With HSE, we obtain for zircon-type thorium orthogermanate a magnetic moment of 0.00 μB per formula unit.
With r²SCAN, we obtain for SrPt (Cmcm) a magnetic moment per formula unit of 0.00 μB.
Calculations on monoclinic lanthanum cobalt manganese oxide with SOGGA yield a total magnetization of 6.0 μB per formula unit.
With AM05, we obtain for cobalt monosilicide (#62) a magnetic moment of 0.00 μB per formula unit.
With r²SCAN, we obtain for intermetallic CrNi9Cu2 (#123) a net moment per formula unit of 6.67 μB.
With r²SCAN, we obtain for TaTiThBiO8 (#82) a magnetic moment of 0.00 μB/formula unit.
Calculations on intermetallic Sc4PtCo2Ga (#166) with LDA yield a magnetic moment of 0.00 μB/formula unit.
Calculations on Na2Co(H2P2O7)2·4H2O (#11) with r2SCAN+U+rVV10 yield a net magnetic moment of 0.00 μB per formula unit.
With r2SCAN+rVV10, we obtain for KSnO2 (P-1) a magnetic moment of 0.00 μB per formula unit.
Calculations on Li2Pd2H (lithium palladium hydride) (#123) with r2SCAN+rVV10 yield a magnetic moment of 0.00 μB per formula unit.
Calculations on intermetallic CeRuAg2 (#129) with GGA-PBE yield a total spin moment of 0.00 μB/formula unit.
Calculations on SnNa2BrCl3 (#44) with r²SCAN yield a magnetic moment of 0.00 μB per formula unit.
With r²SCAN, we obtain for HfZr2Ni4Sb4 (hafnium zirconium nickel antimonide) (#121) a total magnetic moment per formula unit of 0.00 μB.
Calculations on Zr3CN2 (#139) with r²SCAN yield a magnetic moment of 0.00 μB per formula unit.
Calculations on Sc4Se3S (#65) with r²SCAN yield a net magnetic moment of 0.00 μB per formula unit.
With r²SCAN, we obtain for intermetallic YbPtInGa (#36) a total magnetic moment of 0.00 μB/formula unit.
Calculations on rubidium tetrachloroferrate(III) (#63) with r2SCAN+U yield a total spin moment of 0.00 μB per formula unit.
With GGA-PBE, we obtain for intermetallic FeCoAl2 (#26) (remark: another spin order may be lower) a total spin moment of 2.34 μB per formula unit.
With r2SCAN+rVV10, we obtain for CrZr6I12 (chromium zirconium iodide) (#148) a net magnetic moment of 0.00 μB per formula unit.
With r²SCAN, we obtain for Ba5Pu3O12 (P-62m) a total spin moment per formula unit of 10.0 μB.
Calculations on A15 trichromium silicide with revPBE+D3 yield a magnetic moment of 0.00 μB per formula unit.
Calculations on intermetallic La2NiRu (#221) with r²SCAN yield a total magnetic moment of 0.00 μB/formula unit.
Calculations on SrCuF4 (strontium copper fluoride) (#88) with optB88-vdW (remark: other calculations of this phase find no net moment) yield a net moment per formula unit of 1.00 μB.
Calculations on bismuth nickel oxide (#74) with OFR2 (remark: another spin order may be lower) yield a net magnetic moment of 0.96 μB/formula unit.